Computed values

Li3LaPt2 (P6/mmm) by r²SCAN → total magnetic moment 0.00 μB/formula unit
Hf2CoIr (P4/mmm) by r²SCAN → total spin moment 0.13 μB/formula unit
Ni6AlSi (P4/mmm) by optB88-vdW → magnetic moment 0.80 μB/formula unit
ZnInGaSe4 (I-4) by r2SCAN+rVV10 → magnetic moment 0.00 μB per formula unit
Na2IrP (P4/nmm) by r²SCAN → total spin moment 0.00 μB/formula unit
Cu3PSe4 (I-42m) by HSEsol → total magnetic moment 0.00 μB per formula unit
TiGeO4 (Cmcm) by r²SCAN → net moment per formula unit 0.00 μB
Sc2Rh3Au3 (P4mm) by r²SCAN → net moment 0.00 μB/formula unit
Na2ZrF6 (Fddd) by r²SCAN → magnetic moment per formula unit 0.00 μB
MnPd7 (R-3m) by DFT-LDA → total spin moment per formula unit 0.00 μB
MgCd2Cu2HgO6 (Cm) by GGA-PBEsol (remark: another spin order may be lower) → total spin moment per formula unit 1.84 μB
Hf10Pt3B17 (P-3m1) by r²SCAN → total magnetic moment 0.00 μB per formula unit
NaYS2 (R-3m) by HSE → total spin moment 0.00 μB per formula unit
Mn5FeCo6 (Cmmm) by r²SCAN → total spin moment 25.25 μB/formula unit
RbY2SbS5 (P21/c) by r²SCAN → magnetic moment per formula unit 0.00 μB
ThHf2O6 (C2/c) by HSE → magnetic moment 0.00 μB per formula unit
KCu3O4 (P4/mmm) by HSE → net moment 0.00 μB/formula unit
Ba2CaSc4In3O2 (I4/mmm) by r²SCAN → magnetic moment 0.00 μB per formula unit
SrMn2F6 (P-31m) by r²SCAN → magnetic moment 10.00 μB per formula unit
SrCaSi2N4 (P-1) by r²SCAN → net moment 0.00 μB/formula unit
HfTiMo2W2O18 (I4mm) by HSE (remark: doubtful) → net magnetic moment 0.04 μB per formula unit
TlMnSbCl6 (P312) by r2SCAN+U+rVV10 → total magnetic moment 0.00 μB per formula unit
Co4AlInGaGe (Pmm2) by GGA-PBEsol (remark: another spin order may be lower) → net moment 1.69 μB/formula unit
LaIrBiO6 (P312) by optB88-vdW (remark: another spin order may be lower) → magnetic moment per formula unit 0.90 μB
MnPdS4 (Imma) by r²SCAN → magnetic moment per formula unit 0.00 μB
HfMo2O8 (P-3m1) by r2SCAN+D4 → total spin moment 0.00 μB per formula unit
Cu2CoPbSe4 (I-42m) by r²SCAN (remark: another spin order may be lower) → net magnetic moment 2.57 μB per formula unit
Ca3WO6 (P21/c) by r2SCAN+U → total spin moment 0.00 μB/formula unit
W3VS8 (P-6m2) by BEEF-vdW (remark: another spin order may be lower) → net moment per formula unit 0.93 μB
Na2Ag2UTe4 (C2/m) by r2SCAN+rVV10 → total spin moment 0.00 μB/formula unit
Na6WO4(O2)2 (P31m) by r²SCAN → magnetic moment 0.00 μB/formula unit
HS2O3Cl3 (P1) by r2SCAN+D4 → total spin moment 0.00 μB per formula unit